First-principles data

lutetium aluminum silicide (LuAl₂Si₂) (space group #164), (0001) biaxial strain, ε_∥ = +1.6%, ε_⊥ = 0
functional: DFT-PBEsol
lowest zone-center optical phonon frequency (negative if imaginary): 147.2 cm^-1

intermetallic Co₆ZnAl₅ (space group #65)
functional: DFT (r2SCAN)
maximum ρλ over the transport axes: 25.5 ×10⁻¹⁶ Ω m²

palladium telluride (Pd₂Te) (space group #62)
functional: DFT (r2SCAN)
C_abs/V of a small sphere in water (400–700 nm): 22 μm²/μm³
C_abs/V of a small sphere in water (700–1350 nm): 5.8 μm²/μm³

ordered Mg₀.₂₅Zn₀.₇₅Se (space group #121), missing selenium atom (VSe)
functional: r2SCAN with HSE06 band edges
ZPL for capture of a valence-band hole (initial charge state 0): 1.34 eV
lattice reorganization energy λ (h⁺ capture, initial q = 0): 1.00 eV
mean energy of the phonons coupled to hole capture by a centre of charge 0: 16 meV
lower bound on the Huang–Rhys factor S for hole capture in charge state 0: 61.0
classical activation barrier to radiationless hole capture at a centre of charge 0: 0.03 eV

Li5TaO5 (space group C2/c), holes
functional: HSE06 + SOC
Seebeck coefficient at 300 K and a carrier concentration of 1e+18 cm⁻³: 768 μV/K
Seebeck coefficient at 300 K and a carrier concentration of 1e+19 cm⁻³: 570 μV/K
Seebeck coefficient at 300 K and a carrier concentration of 1e+20 cm⁻³: 372 μV/K
Seebeck coefficient at 300 K and a carrier concentration of 1e+21 cm⁻³: 176 μV/K

PtSi2 (space group Pnnm), dilute Ag solute
functional: DFT (r2SCAN)
solution energy of Ag relative to its pure element: 1.19 eV
E_sol(Ag) at the solubility limit: 1.19 eV
volume change per Ag solute atom: 4.0 Å^3

Na₂Sn(BO₃)₂ (space group #148)
functional: DFT (r2SCAN)
pressure derivative of the band gap: 52.7 meV/GPa
calculated bandgap volume deformation potential α_V: -4.80 eV
calculated change in the smallest direct energy gap per unit volumetric strain: -4.69 eV
bulk modulus under hydrostatic loading: 91.1 GPa

CdGe₂I₆ (space group #12)
functional: rVV10
lowest zone-center optical phonon frequency (negative if imaginary): 34.54 cm^-1